r²SCAN, harmonic, at constant volume gives Sc₂Cr₃O₁₂ (scandium chromate) [#198] a harmonic heat capacity CV at 298 K (r2SCAN) of 304 J/(mol K).
PBEsol, quasi-harmonic to first order, at constant pressure, with the electrons' part, if any gives Li₄MnZr₂Cl₁₂ [#65] a PBEsol specific heat at constant pressure at room temperature of 460 J/(mol K).
PET-OMat corrected by r²SCAN, by thermodynamic integration gives DyNbO4 [I41/a] a heat of fusion by a potential corrected by DFT of 134.4 kJ/mol, a relative volume change upon melting from a DFT-corrected interatomic potential of 11.5 % and a m.p. of 2158 K. Measurements on DyNbO4 (C2/c) find a melting point of 1949 °C (approximate).
PET-OMAD-S (machine-learned potential) gives CuAu-I ordered In₀.₅Ga₀.₅As a min. optical phonon freq. at Γ (imag. as negative) of 53.43 cm-1, a mean linear expansion coefficient α at room temperature of 5.224 ppm/°C, a mode-averaged Grüneisen parameter at room temperature of 0.586, an isobaric heat capacity Cp at room temperature of 47.38 J/(mol K) and an entropy (298.15 K) of 74.30 J/(mol K).
a learned potential, quasi-harmonic to first order, at constant pressure, on a structure that the potential relaxed and DFT didn't gives Mg₂Ni₃Be [#166] a MLIP-predicted specific heat at constant pressure at room temperature of 135.6 J/(mol K).
DFT (PBEsol) predicts that HfPtSi [#62] has a min. optical phonon freq. at Γ (imag. as negative) of 77.17 cm-1, a mean linear expansion coefficient α at room temperature of 7.612 ppm/°C, a mode-averaged Grüneisen parameter at room temperature of 2.002, an isobaric heat capacity Cp at room temperature of 68.94 J/(mol K) and an entropy (298.15 K) of 94.20 J/(mol K).
DFT (PBEsol) predicts that CaCdC₂O₆ [#148] has a mean linear expansion coefficient α at room temperature of 7.599 ppm/°C, a mode-averaged Grüneisen parameter at room temperature of 0.855, an isobaric heat capacity Cp at room temperature of 162.5 J/(mol K) and an entropy (298.15 K) of 190.2 J/(mol K).
DFT (PBEsol) gives delafossite copper indium oxide (CuInO2) a min. optical phonon freq. at Γ (imag. as negative) of 125.0 cm-1, a mean linear expansion coefficient α at room temperature of 4.222 ppm/°C, a basal-plane linear expansion coefficient α⊥ at room temperature of 5.193 ppm/°C, an αc at room temperature of 2.281 ppm/°C, a mode-averaged Grüneisen parameter at room temperature of 0.654 and an isobaric heat capacity Cp at room temperature of 80.88 J/(mol K).